Calculated properties

InCaNaBr$_6$ [P$\bar{3}$1c]; DFT-HSE06; calculated E$_{gap}$: 3.8 eV
ScCdAlO4 [R3m], on the lattice of ScZnAlO4; rVV10; calculated E$_{gap}$: 2.6 eV
Pb$_2$MgBr$_5$Cl [Cm]; PBEsol+D3(BJ); calculated E$_{gap}$: 3.0 eV
Zn$_3$MgS$_3$Se [Amm2], -1% isotropic strain within the (001) plane; PBEsol0; calculated E$_{gap}$: 3.7 eV
Al$_2$Hg$_3$Se$_6$ [R3]; evGW@r2SCAN; calculated E$_{gap}$: 1.7 eV
Au$_3$Pd$_3$Nb$_2$Mg$_4$ [I4/mmm]; r2SCAN-L; calculated E$_{gap}$: 0.0 eV
YSrBO$_4$ [P2$_1$/m]; DFT-HSE06; calculated E$_{gap}$: 6.1 eV
TiO$_3$ [Cmcm]; B1WC; calculated E$_{gap}$: 3.8 eV
GaZnPtRh [Pmmm]; DFT-HSE06; calculated E$_{gap}$: 0.0 eV
C6H10Cu2N20 [P21/c]; DFT-HSE06; calculated E$_{gap}$: 2.6 eV
Hg4SeS3 [Pmn21]; DFT-HSE06; calculated E$_{gap}$: 0.3 eV
SnCdAg$_2$Te$_4$ [I$\bar{4}$2m], -1% [001] uniaxial strain; DFT-HSE06; calculated E$_{gap}$: 0.6 eV
C32H40N2S2 [P-1]; DFT-HSE06; calculated E$_{gap}$: 2.4 eV
KTb(C$_2$O$_4$)(SO$_4$)·H$_2$O [P2$_1$/c]; DFT-HSE06 (remark: 4f levels left out); calculated E$_{gap}$: 5.1 eV
AgBi2SbO6 [R3]; DFT-r2SCAN; calculated E$_{gap}$: 3.0 eV
TaGa$_2$AsO$_8$ [Cmmm], -2.4% isotropic strain within the (010) plane; DFT-PBEsol; calculated E$_{gap}$: 1.4 eV
Mg5ZnSn6Sb12 [I-4]; DFT-HSE06; calculated E$_{gap}$: 0.6 eV